Computed values

When the lithium platinum antimonide Li2PtSb (space group F-43m) is calculated with DFT (PBEsol), the lowest optical-branch frequency at the BZ center (negative for an imaginary mode) is 121.2 cm^-1, the orientation-averaged linear thermal expansion coefficient αL(300 K) is 16.81 ppm/°C, the Grüneisen constant γ at 300 K is 1.883, the Cp at 300 K is 92.60 J/(mol K) and the standard entropy at 298.15 K is 126.40 J/(mol K).
When Hf3FeIr2 (space group P4/mmm) (+1.2% biaxial strain in the (001) plane) is calculated with PBEsol+DMFT, the electronic specific-heat coefficient γ is 28.464 mJ/(mol K²).
We ran r2SCAN meta-GGA on the manganese silicide Mn3Si4 (space group I4/mmm) and found that its convex hull distance ΔE_hull is 92 meV per atom, its cohesive energy (E_coh) is 4.24 eV/atom, its DOS at EF is 0.40 per eV per atom, its Sommerfeld parameter γ from the bare DOS at EF is 6.65 mJ/(mol K²) and its volumetric mass density is 6.06 g/cm3.
We ran r2SCAN meta-GGA on Ca2MgGa2 (space group C2/m) and found that its convex hull distance ΔE_hull is 23 meV per atom, its cohesive energy (E_coh) is 2.74 eV/atom, its DOS at EF is 0.66 per eV per atom, its Sommerfeld parameter γ from the bare DOS at EF is 7.80 mJ/(mol K²) and its volumetric mass density is 3.20 g/cm3.
When the Mo-Rh-Pt compound MoRh2Pt (space group Ama2) is calculated with r2SCAN meta-GGA, the convex hull distance ΔE_hull is 26 meV per atom, the cohesive energy (E_coh) is 5.81 eV/atom, the DOS at EF is 0.86 per eV per atom, the Sommerfeld parameter γ from the bare DOS at EF is 8.12 mJ/(mol K²), the volumetric mass density is 14.32 g/cm3 and the formation energy per atom including spin-orbit coupling is -0.262 eV/atom.
We ran PBEsol+DMFT on the Mo-Al compound MoAl (space group P4/mmm) and found that its electronic specific-heat coefficient γ is 3.596 mJ/(mol K²).
When the Y-Pt-Zn-Ga compound YPtZn2Ga (space group Imm2) is calculated with r2SCAN meta-GGA, the convex hull distance ΔE_hull is 77 meV per atom, the cohesive energy (E_coh) is 3.81 eV/atom, the DOS at EF is 0.46 per eV per atom, the Sommerfeld parameter γ from the bare DOS at EF is 5.45 mJ/(mol K²), the volumetric mass density is 8.88 g/cm3 and the formation energy per atom including spin-orbit coupling is -0.679 eV/atom.
When Cu2HgSnTe3Se (space group Cm) is calculated with r2SCAN+rVV10, the heat capacity at constant volume (50 K) is 94.4 J/(mol K), the heat capacity at constant volume (100 K) is 155.2 J/(mol K), the heat capacity at constant volume (200 K) is 186.4 J/(mol K), the heat capacity at constant volume (298 K) is 193.6 J/(mol K), the heat capacity at constant volume (600 K) is 197.6 J/(mol K) and the heat capacity at constant volume (1000 K) is 199.2 J/(mol K).
When the lanthanum nitride La4N (space group Pm-3m) is calculated with r2SCAN+rVV10, the convex hull distance ΔE_hull is 79 meV per atom, the cohesive energy (E_coh) is 4.91 eV/atom, the DOS at EF is 0.83 per eV per atom, the Sommerfeld parameter γ from the bare DOS at EF is 9.85 mJ/(mol K²) and the volumetric mass density is 6.65 g/cm3.
We ran r2SCAN meta-GGA on Ag3Au2Zn2 (space group Immm) and found that its convex hull distance ΔE_hull is 61 meV per atom, its cohesive energy (E_coh) is 2.71 eV/atom, its DOS at EF is 0.31 per eV per atom, its Sommerfeld parameter γ from the bare DOS at EF is 5.11 mJ/(mol K²), its volumetric mass density is 12.06 g/cm3 and its formation energy per atom including spin-orbit coupling is -0.087 eV/atom.
We ran r2SCAN+rVV10 on the palladium indium antimonide Pd4InSb12 (space group Im-3) and found that its convex hull distance ΔE_hull is 53 meV per atom, its cohesive energy (E_coh) is 3.39 eV/atom, its DOS at EF is 0.54 per eV per atom, its Sommerfeld parameter γ from the bare DOS at EF is 21.6 mJ/(mol K²), its volumetric mass density is 7.75 g/cm3 and its formation energy per atom including spin-orbit coupling is -0.215 eV/atom.
We ran r2SCAN meta-GGA on La3Cu4Ag2 (space group C2/m) and found that its convex hull distance ΔE_hull is 22 meV per atom, its cohesive energy (E_coh) is 3.89 eV/atom, its DOS at EF is 0.63 per eV per atom, its Sommerfeld parameter γ from the bare DOS at EF is 13.32 mJ/(mol K²) and its volumetric mass density is 7.40 g/cm3.
We ran r2SCAN meta-GGA on the Cu-Ag-Ga compound CuAg8Ga2 (space group C2/m) and found that its convex hull distance ΔE_hull is 66 meV per atom, its cohesive energy (E_coh) is 2.92 eV/atom, its DOS at EF is 0.27 per eV per atom, its Sommerfeld parameter γ from the bare DOS at EF is 6.9 mJ/(mol K²) and its volumetric mass density is 9.74 g/cm3.
When RbH2Cl3 (space group C2/c) is calculated with r2SCAN meta-GGA, the phonon entropy at 50 K is 50.4 J/(mol K), the phonon entropy at 100 K is 102.6 J/(mol K), the phonon entropy at 200 K is 166.8 J/(mol K), the phonon entropy at 298 K is 210.0 J/(mol K), the phonon entropy at 600 K is 294.6 J/(mol K) and the phonon entropy at 1000 K is 363.6 J/(mol K).
When Li3(TeO3)(OH) (space group P21/m) is calculated with r2SCAN+rVV10, the heat capacity at constant volume (50 K) is 22.5 J/(mol K), the heat capacity at constant volume (100 K) is 57.6 J/(mol K), the heat capacity at constant volume (200 K) is 119.7 J/(mol K), the heat capacity at constant volume (298 K) is 157.5 J/(mol K), the heat capacity at constant volume (600 K) is 197.1 J/(mol K) and the heat capacity at constant volume (1000 K) is 209.7 J/(mol K).
When the Ti-Ru-Ga compound TiRu6Ga5 (space group Cmmm) is calculated with r2SCAN, harmonic, the lattice vibrational entropy (r2SCAN, T = 298 K) is 366 J/(mol K), the highest zone-centre mode frequency from r²SCAN, neglecting LO–TO splitting is 257 cm^-1, the r2SCAN most negative phonon frequency (0 if no imaginary modes) is 0 cm^-1, the min ω_opt(Γ) (r2SCAN, < 0 if imaginary) is 91 cm^-1, the r2SCAN phonon frequency averaged over all modes is 181 cm^-1 and the zero-point vibrational energy (ZPVE) from the r2SCAN meta-GGA is 33.7 meV per atom.